Simulation summary

## TiNbSiGe (Pmm2)
GGA-PBEsol results
cell volume: 123.8 Å³
number of formula units Z: 2

## BiOF (P213)
r²SCAN results
cell volume: 200.4 Å³
number of atoms in the cell: 12

## Pb3ZrTiSnO9 (Pm)
MACE-MPA-0 (machine-learned potential) results
cell volume: 217.3 Å³
number of atoms in the cell: 15

## Nb-Ni-Sn compound NbNiSn (F-43m)
r²SCAN results
cell volume (12 atoms): 213.1 Å³

## bismuth tin selenide Bi4SnSe7 (P-3m1)
r2SCAN+rVV10 results
cell volume: 344.4 Å³
number of atoms in the cell: 12

## V2O3 (Ia-3)
HSE results
cell volume: 824.0 Å³
number of atoms in the cell: 80

## KGe2VO6 (C2/c)
r2SCAN+U results
cell volume (40 atoms): 500.4 Å³

## Bi(IO3)(SO4) (P21/c)
r²SCAN results
cell volume (40 atoms): 530.4 Å³

## calcium hafnium oxide CaHfO3 (R3c)
r2SCANh results
cell volume (hexagonal axes, Z = 6): 388.5 Å³
volume per atom: 12.95 Å³

## C13H19F2NO5 (P-1)
r2SCAN+rVV10 results
cell volume: 713.6 Å³
number of formula units Z: 2

## Co-Pt-Al compound CoPt3Al4 (Im-3m)
GGA-PBEsol results
cell volume (Z = 2): 219.2 Å³

## cerium cobalt phosphide CeCo2P2 (I4/mmm)
r²SCAN results
cell volume: 143.2 Å³
number of formula units Z: 2
volume per atom: 14.32 Å³

## Hf-W-Zn compound Hf5WZn2 (I4/mmm)
PET-OMAD-S (machine-learned potential) results
cell volume: 299.0 Å³
number of atoms in the cell: 16

## Hg2ZnCdTe4 (I-42m)
PET-OMat-S (machine-learned potential) results
cell volume: 556.7 Å³
number of atoms in the cell: 16

## V-Cu compound VCu3 (Fm-3m)
GGA-PBEsol results
cell volume (16 atoms): 188.3 Å³
volume per atom: 11.77 Å³

## Zn16Sn7TeO32 (C2/m)
r2SCANh results
cell volume (112 atoms): 1298 Å³
volume per atom: 11.59 Å³

## Al4P3As (Cm)
PET-OMat-S (machine-learned potential) results
cell volume: 344.1 Å³
number of formula units Z: 2

## indium copper selenide InCuSe (R-3m)
r²SCAN results
cell volume (hexagonal axes): 877.4 Å³
number of atoms in the cell: 36
volume per atom: 24.37 Å³

## SrNi2Ge2 (I4/mmm)
GGA-PBEsol results
cell volume: 173.5 Å³
number of formula units Z: 2

## Sc-Rh-Al compound Sc6Rh7Al16 (Fm-3m)
r²SCAN results
cell volume: 1861 Å³
number of atoms in the cell: 116

## Y2C electride (R-3m)
r2SCAN+D4 results
cell volume (hexagonal axes, 9 atoms): 206.9 Å³

## Au-Ag compound AuAg4 (Immm)
SevenNet-l3i5 (machine-learned potential) results
cell volume: 180.9 Å³
number of formula units Z: 2

## InGa4P3Sb2 (Cm)
GGA-PBE results
cell volume (20 atoms): 515.1 Å³

## lanthanum gallium selenide LaGaSe3 (R-3c)
GGA-PBE results
cell volume (hexagonal axes): 751.0 Å³
number of atoms in the cell: 30

## Sc3AsS2 (P-3m1)
LDA results
cell volume: 105.1 Å³
number of formula units Z: 1
volume per atom: 17.52 Å³

## GeGa2O4 (Ama2)
MACE-MPA-0 (machine-learned potential) results
cell volume: 433.0 Å³
number of atoms in the cell: 28
volume per atom: 15.46 Å³

## cesium potassium magnesium telluride CsKMgTe2 (P-4m2)
LDA results
cell volume: 199.2 Å³
number of formula units Z: 1
volume per atom: 39.84 Å³

## cobalt rhodium oxide CoRh3O6 (P21)
r²SCAN results
cell volume (20 atoms): 193.2 Å³

## PtTi2O6 (Pnc2)
r²SCAN results
cell volume: 375.5 Å³
number of formula units Z: 4
volume per atom: 10.43 Å³

## bcc In
rev-vdW-DF2 results
cell volume: 55.14 Å³
number of atoms in the cell: 2

## InGaPSb (R3m)
PET-OMat-S (machine-learned potential) results
cell volume (hexagonal axes): 337.7 Å³
number of formula units Z: 3
volume per atom: 28.14 Å³

## CaCoCrWSe6 (P1)
r²SCAN results
cell volume (80 atoms): 1758 Å³